DFT results

Crystal, Space group, Case, Functional, Remark, Result
bismuth orthotantalate, P-1, -, r²SCAN, -, incompressibility 102 GPa
In₄N₂AsSb, Pmm2, -, PBEsol, -, formation energy per atom 0.19 eV/atom
Cu₂FeCrO₄, P-3m1, -, r²SCAN+U, -, electric field gradient Vzz at Cr 2.14 ×10²¹ V/m²; quadrupole asymmetry parameter for chromium 0.00; modulus of the chromium nuclear quadrupole coupling e²Qq/h 7.78 MHz; frequency of the uppermost Cr NQR line 3.89 MHz
Al₄P₂BiAs, I-4, -, r²SCAN, -, calculated bandgap energy 1.23 eV
Hf₃MoCo₂Ge₃, Amm2, -, SevenNet-0 (machine-learned potential), -, incompressibility 167 GPa
Mo₃Al₂C(110) (P4₁32)/Ca₃SnO(110) (Pm-3m) junction, -, -, r²SCAN+rVV10, this method failed a lab check: work of separation, work of interfacial separation 1.96 J/m²
BaMnFeF7, Cc, -, HSE06, -, calculated Eg (direct) 3.07 eV
Sr₂Sc₂(B₂O₅)(BO₃)₂, P-1, -, r²SCAN, -, conduction-band effective mass 3° off the ac-plane normal 5.4 m0; me* (26° from [001]) 22 m0; conduction-band effective mass at 26° from the a axis 40 m0
Ag7CoF12, P-1, -, r²SCAN+U, -, second-order elastic constant C24 -7.2 GPa; second-order elastic constant C25 0.7 GPa; second-order elastic constant C26 21.9 GPa; second-order elastic constant C34 -3.5 GPa; second-order elastic constant C35 -2.4 GPa; second-order elastic constant C36 11.7 GPa
MgGa₂TeSe₆, C2/c, -, r²SCAN+rVV10, -, electric field gradient Vzz at Mg -0.90 ×10²¹ V/m²; quadrupole asymmetry parameter for magnesium 0.07; modulus of the magnesium nuclear quadrupole coupling e²Qq/h 4.34 MHz; frequency of the uppermost Mg NQR line 1.30 MHz; electric field gradient Vzz at Ga 4.97 ×10²¹ V/m²; quadrupole asymmetry parameter for gallium 0.43
GaAl₃N₄, Pmn2₁, "neutral missing N atom, N-rich growth, Wyckoff site 4b at x = 0.24, y = 0.66, z = 0.38", r²SCAN, -, formation energy of the unrelaxed defect 5.95 eV; change in net magnetic moment 1 μ_B
Zn3BeS4, I-42m, "temperature: 300, grain: 20, mass of: Be, mass: 65.4", "Boltzmann equation in r²SCAN, with Be's mass set to 65.4", -, "relative coherence contribution to the lattice thermal conductivity at 300 K (BTE, r2SCAN, one element's mass changed) 0.66 %; four-phonon contribution to the total scattering rate of heat-carrying phonons at 300 K with one element's mass modified (BTE, r2SCAN) 12.0 %; κ-weighted median phonon MFP at 300 K with mass substitution on one element (Boltzmann transport, r2SCAN meta-GGA) 278.2 nm; r2SCAN phonon thermal conductivity in the a direction at 300 K from Boltzmann transport theory with one element's mass artificially altered 26.99 W/m·K; r2SCAN lattice thermal conductivity κ_lat in the b direction at 300 K from the Boltzmann transport equation with one element's mass altered 26.99 W/m·K; phonon thermal conductivity in the c direction at 300 K from the BTE with r2SCAN force constants and one element assigned a different mass 27.87 W/m·K"
C₂₈H₂₀CoN₈O₁₂, C2, -, r²SCAN+rVV10, -, ⟨μ_spin(Co)⟩ including induced moments 3 μ_B
NiMn₄O₈, C2/m, -, r²SCAN+U, -, electron effective mass at 2° from the normal to the ab plane 1.6 m0; electron effective mass me* along the b direction 2.3 m0; conduction-band effective mass at 2° from the a axis 3.1 m0
chalcopyrite magnesium silicon arsenide, -, Si on the Mg site, r²SCAN with HSE06 band edges, -, "zero-phonon line for hole capture in charge state +1 0.95 eV; dFC (hole capture, initial charge state +1) 0.34 eV; mean phonon energy ħω for hole capture at q = +1 28 meV; lower bound on the electron–phonon coupling strength (Huang–Rhys S) for hole capture at defect charge +1 12.2; classical NMP hole-capture barrier (initial charge state +1) 0.27 eV; emission peak energy for radiative hole capture in charge state +1 0.61 eV"
thallous dihydrogen phosphate, P-1, -, HSE06, -, calculated bandgap energy 5.36 eV
Pd₂ZnIn₂, P-3m1, -, r²SCAN, "metallic, and in good metals electrons carry most of the heat", K/G 2.74; P-wave velocity VP 4.27 km s⁻¹; shear sound velocity 2.12 km s⁻¹; mean sound speed 2.37 km s⁻¹; Debye temperature 268 K; minimum lattice thermal conductivity 0.68 W/m·K
SrRh₆Sn₃As, P-6m2, -, r²SCAN, -, V/N 17.8 Å³/atom
terbium metaborate, Pbcn, at a temperature of 600 K, r²SCAN, -, median mean free path of heat-carrying phonons 4.6 nm; median group velocity vg of the heat carriers 3.1 km s⁻¹; median relaxation time τ of the heat carriers 2.0 ps
TiCoAgAl, I-4m2, -, HSE12s, doubtful: it relaxed to a cell whose proportions differ from the given one's by over 8%, incompressibility 111 GPa
CsLiCeBr₆, P-31c, -, r²SCAN+rVV10, -, modulus of the bromine nuclear quadrupole coupling e²Qq/h 57.8 MHz; frequency of the uppermost Br NQR line 30.7 MHz
MgAu3In, P21/m, -, r²SCAN, -, formation energy per atom -0.34 eV/atom
dysprosium sesquioxide, Ia-3, "(201) facet, O termination above Dy, DyO₂, 2 O and O, from the bulk band edges", r²SCAN, 4f levels left out, E_vac − E_CBM 1.64 eV
bismuth platinate pyrochlore, -, "F-for-O substitution, 8a site at (0.12, 0.12, 0.12)", r²SCAN with HSE06 band edges, further charges may be stable, no. of unpaired e⁻ (charge +1) 0.00; no. of unpaired e⁻ (charge 0) 1
Fr₂TlEuF₆, Fm-3m, -, r²SCAN, -, electron effective mass for density of states calculations 11 m0; effective conduction band density of states (300 K) 8.8e+20 cm⁻³; gap to the next-higher conduction band in the same spin channel 3.73 eV; hole eff. mass 1.6 m0; hole DOS effective mass 1.7 m0; effective density of states at the valence band edge at 300 K 5.4e+19 cm⁻³
InNbO4, Cmmm, -, PBEsol, -, calculated minimum direct band gap 2.028 eV
Ba3CoMn2O9, C2/m, -, r²SCAN+U, -, energy above the convex hull 0.0 meV per atom; density ρ 6.24 g/cc
Zr₂Rh₆C, Fm-3m, -, r²SCAN, -, incompressibility 240 GPa
Ti3ZnC, Pm-3m, -, PBEsol, -, lowest Γ-point phonon frequency excluding acoustic modes (imaginary reported as negative) 162.6 cm⁻¹; total EPC strength λ 0.309; mean free path of electrons at 300 K 4.387 nm
MnBr2, R-3m, -, r²SCAN+U+rVV10 and HSE06, -, frequency of the highest polar LO mode 238 cm⁻¹
Ca₂Zn₃Ga, Cm, -, r²SCAN, -, bare Drude plasma energy 4.16 eV; smallest eigenvalue of the unscreened plasma frequency tensor 3.14 eV; lowest bulk plasmon energy 12.45 eV; quasi-static Q_LSPR (−ε1/ε2) at 633 nm 0.26; solar absorptivity of the opaque material 36 %; daylight transmittance of a 10 nm film 22 %
Ba₃PtAu, Cmmm, -, r²SCAN, -, calculated bandgap energy 0.00 eV